Task: estimate the HSE06@PBE result for alpha-lithium aluminate ((11-20) in-plane biaxial strain of +1.6%).
Answer: calculated band gap 8.01 eV

Task: estimate the DFT (LDA) result for CdNiTiTe4 (space group R3m).
Answer: calculated band gap 0.00 eV

Task: estimate the DFT-r2SCAN result for Ge3As2Te3 (space group R3m).
Answer: calculated band gap 0.00 eV

Task: estimate the DFT-HSE06 result for ordered SrHf0.5Zr0.5O3 (space group P21/c).
Answer: calculated band gap 5.57 eV

Task: estimate the DFT-r2SCAN result for GdCo3B (space group Pm-3m).
Answer: calculated band gap 0.00 eV

Task: estimate the DFT-r2SCAN result for L1₁-ordered PtCu (at p = 1.5 GPa).
Answer: calculated band gap 0.00 eV

Q: What does DFT-HSE06 give for Ba2Pa2O7 (space group R-3m)?
A: The calculated band gap is 3.64 eV.

Task: estimate the HSEsol result for MgZn2BeTe4 (space group I-4).
Answer: calculated band gap 2.77 eV